First-principles data

## Fe2O3 (I-4m2)
DFT-PBE results
ΔH_f: -1.15 eV per atom
experiment: Fe2O3 (trigonal, R-3c): formation enthalpy = -824 kJ/mol

## RbWOCl5 (P1)
r2SCAN+rVV10 results
ΔH_f: -1.64 eV per atom

## As4S4·2H2O (P1)
r2SCAN+D4 results
ΔH_f: -0.51 eV per atom

## La3Mn2Al3O12 (R3)
DFT-r2SCAN results
ΔH_f: -3.18 eV per atom

## spinel Cu2GeO4 (I41/amd)
DFT-r2SCAN results
ΔH_f: -1.18 eV per atom

## lithium metaphosphate (Aem2)
DFT-r2SCAN results
ΔH_f: -2.44 eV per atom
experiment: LiPO3 (monoclinic, P2/c): formation enthalpy = -1254.8 kJ/mol (298 K)

## Heusler Cu2ZrIn
DFT-r2SCAN results
ΔH_f: -0.28 eV per atom

## Ta3Ru2Al (P4/mmm)
DFT (LDA) results
ΔH_f: -0.23 eV per atom

## K3SbSe3 (P2_13)
r2SCAN+rVV10 results
ΔH_f: -1.13 eV per atom

## TiTaO4 (C2/m)
r2SCAN+U results
ΔH_f: -3.20 eV per atom

## CdSiN2 (R3m)
MACE-MPA-0 (machine-learned potential) results
ΔH_f: -0.17 eV per atom

## Li12Zn3Al3Sn2 (Imm2)
DFT-PBEsol results
ΔH_f: -0.28 eV per atom